Calculated properties

DFT (r2SCAN) gives BaZn (Pm-3m, #221) an interband ε2 (3 eV) of 3.3 and an interband ε2 (5 eV) of 2.8.
DFT (r2SCAN) predicts that Ta5W4Zn (P4/mmm, #123) has an interband ε2 (0.5 eV) of 71, an interband ε2 (0.75 eV) of 58, an interband ε2 (1 eV) of 42, an interband ε2 (1.25 eV) of 36, an interband ε2 (1.5 eV) of 25 and an interband ε2 (2 eV) of 22.
DFT (r2SCAN) gives Hf3TiP4 (P3m1, #156) an interband ε2 (3 eV) of 9.9 and an interband ε2 (5 eV) of 9.8.
DFT (r2SCAN) predicts that LaPt3Au9 (C2/m, #12) has an interband ε2 (0.5 eV) of 49, an interband ε2 (0.75 eV) of 44, an interband ε2 (1 eV) of 35, an interband ε2 (1.25 eV) of 29, an interband ε2 (1.5 eV) of 25 and an interband ε2 (2 eV) of 21.
DFT (r2SCAN) predicts that Sc4IrPd2Ag (R-3m, #166) has an interband ε2 (0.5 eV) of 101, an interband ε2 (0.75 eV) of 44, an interband ε2 (1 eV) of 23, an interband ε2 (1.25 eV) of 14, an interband ε2 (1.5 eV) of 11 and an interband ε2 (2 eV) of 9.5.
r²SCAN+rVV10 predicts that UNI (P4/nmm) has an interband ε2 (3 eV) of 2.3 and an interband ε2 (5 eV) of 5.9.
DFT (r2SCAN) predicts that BaAg6In4 (P-6, #174) has an interband ε2 (0.5 eV) of 107, an interband ε2 (0.75 eV) of 61, an interband ε2 (1 eV) of 39, an interband ε2 (1.25 eV) of 28, an interband ε2 (1.5 eV) of 19 and an interband ε2 (2 eV) of 10.
DFT (r2SCAN) gives GdMnB4 (Pbam, #55) an interband ε2 (0.5 eV) of 30, an interband ε2 (0.75 eV) of 24, an interband ε2 (1 eV) of 22, an interband ε2 (1.25 eV) of 25, an interband ε2 (1.5 eV) of 20 and an interband ε2 (2 eV) of 16.
DFT (r2SCAN) predicts that D03 trimanganese silicide has an interband ε2 (0.5 eV) of 44, an interband ε2 (0.75 eV) of 28, an interband ε2 (1 eV) of 28, an interband ε2 (1.25 eV) of 23, an interband ε2 (1.5 eV) of 12 and an interband ε2 (2 eV) of 12.
r²SCAN+rVV10 predicts that Ca8As5Se (I-4, #82) has an interband ε2 (3 eV) of 11 and an interband ε2 (5 eV) of 8.8.
r²SCAN+rVV10 predicts that SrSbAs (Pm, #6) has an interband ε2 (3 eV) of 17 and an interband ε2 (5 eV) of 9.1.
DFT (r2SCAN) predicts that NiPt3 (Cmmm, #65) has an interband ε2 (0.5 eV) of 135, an interband ε2 (0.75 eV) of 71, an interband ε2 (1 eV) of 46, an interband ε2 (1.25 eV) of 39, an interband ε2 (1.5 eV) of 31 and an interband ε2 (2 eV) of 21.
DFT (r2SCAN) gives YPtAu2 (I4/mmm) an interband ε2 (0.5 eV) of 25, an interband ε2 (0.75 eV) of 19, an interband ε2 (1 eV) of 11, an interband ε2 (1.25 eV) of 12, an interband ε2 (1.5 eV) of 16 and an interband ε2 (2 eV) of 22.
DFT (r2SCAN) predicts that PdSe2 (C2/m) has an interband ε2 (3 eV) of 11 and an interband ε2 (5 eV) of 4.2.
DFT (r2SCAN) gives Mg14SnSi (P-6m2) an interband ε2 (3 eV) of 5.3 and an interband ε2 (5 eV) of 0.94.
DFT (r2SCAN) predicts that Ba4PdAu (P4/mmm) has an interband ε2 (3 eV) of 6.1 and an interband ε2 (5 eV) of 5.1.